Computed values

TM predicts that Ag2FeS4V (Amm2) (remark: not the ground state) has a total spin moment per formula unit of 1.00 μB.

rVV10 gives Ni2FeClBr5 (P3m1) (remark: another spin order may be lower) a net magnetic moment of 8.00 μB/formula unit.

LAK predicts that RuCoPtNi (Pmmm) (remark: not the ground state) has a magnetic moment of 5.39 μB per formula unit.

DFT (r2SCAN) gives Co2NbNi (R-3m) a magnetic moment of 0.95 μB per formula unit.

DFT (r2SCAN) predicts that VMoO5 (vanadyl molybdate) (Cc) has a total magnetic moment of 0.00 μB/formula unit.

DFT (r2SCAN) predicts that CoPt2W (I4/mmm) has a net magnetic moment of 0.00 μB per formula unit.

DFT (r2SCAN) predicts that ScMn7Co16Si8 (Fm-3m) has a total magnetic moment per formula unit of 36.00 μB.

vdW-DF2 gives TiOBr (titanium oxybromide) (Pmmn) (remark: in its own antiferromagnetic order) a net magnetic moment of 0.00 μB per formula unit.

PBE+U predicts that Ag3CrO4Rb2 (Ibam) (remark: another spin order may be lower) has a M_tot per f.u. of 1.96 μ_B.

DFT-LDA predicts that Co4Ni3Pt3 (P3m1) (remark: another spin order may be lower) has a net moment of 9.70 μB/formula unit.

DFT (r2SCAN) gives Al6MnTa (P4/mmm) a magnetic moment of 1.85 μB per formula unit.

hybrid DFT (HSE06) gives BaO5Pr2Zn (I4/mcm) (remark: 4f moments left out) a magnetic moment of 0.00 μB/formula unit.